Simulation summary

Crystal	Symmetry	Method	Result	observed
ScTi$_{4}$S$_{8}$	R$\bar{3}$m	r2SCAN	density 3.32 g/cm³; decomposition energy (negative if stable) 7 meV per atom; cohesive energy 5.26 eV atom⁻¹; density of states at the Fermi level 0.49 per eV per atom	-
antiperovskite Fe$_{3}$CuN	-	r2SCAN	density 7.51 g/cm³	-
SrAg$_{2}$O$_{2}$	I4$_{1}$/amd	r2SCAN	density 6.68 g/cm³; decomposition energy (negative if stable) 49 meV per atom; cohesive energy 3.92 eV atom⁻¹	-
YCuO$_{2}$	P$\bar{6}$m2	r2SCAN+U	density 5.10 g/cm³; decomposition energy (negative if stable) 230 meV per atom	-
ThNi$_{2}$Sn$_{2}$	P4/nmm	r2SCAN	density 9.90 g/cm³	-
In$_{2}$MoO$_{6}$	C2/c	r2SCAN	density 6.26 g/cm³; decomposition energy (negative if stable) 34 meV per atom; cohesive energy 4.99 eV atom⁻¹	-
Mg$_{4}$Ni$_{6}$Ge$_{2}$AsO$_{16}$	R$\bar{3}$m	r2SCAN+U	density 5.28 g/cm³; decomposition energy (negative if stable) 76 meV per atom; density of states at the Fermi level 0.19 per eV per atom	-
Na$_{2}$Zn$_{2}$O$_{3}$	P4$_{3}$2$_{1}$2	r2SCAN	density 4.21 g/cm³; decomposition energy (negative if stable) -16 meV per atom; cohesive energy 3.53 eV atom⁻¹	-
CaVN$_{2}$	P4/nmm	r2SCAN	density 3.85 g/cm³; decomposition energy (negative if stable) 98 meV per atom	-
ZnPo	F-43m	r2SCAN	density 7.14 g/cm³; decomposition energy (negative if stable) -291 meV per atom	density = 7.2 g/cm³ (sphalerite)
PtTe4	R-3m	r2SCAN+D4	density 8.74 g/cm³; decomposition energy (negative if stable) 148 meV per atom; density of states at the Fermi level 0.62 per eV per atom	-
RaLaAuS$_{3}$	Cmcm	r2SCAN+rVV10	density 6.89 g/cm³; decomposition energy (negative if stable) 18 meV per atom; cohesive energy 5.02 eV atom⁻¹	-
InAl4N2P3	I-4m2	r2SCAN	density 3.451 g/cm³; mean nearest-neighbour distance 2.148 Å; a 3.631 Å; cell length c 25.09 Å; mean distance between the indium site and the 4 closest atoms 2.465 Å	-
Ca$_{3}$RuInP$_{4}$	Cmc2$_{1}$	r2SCAN	density 3.91 g/cm³; decomposition energy (negative if stable) 28 meV per atom; cohesive energy 4.22 eV atom⁻¹; density of states at the Fermi level 0.10 per eV per atom	-
W2Re2TeSSe6	Pm	r2SCAN+rVV10	density 9.096 g/cm³; mean nearest-neighbour distance 2.490 Å; a 5.739 Å; unit-cell parameter b 3.272 Å; cell length c 13.35 Å; angle between the a and c axes of the conventional cell 90.53 degrees	-
zincblende Ge$_{0.5}$Si$_{0.5}$	-	r2SCAN+rVV10	density 3.95 g/cm³; decomposition energy (negative if stable) 13 meV per atom; cohesive energy 4.43 eV atom⁻¹	-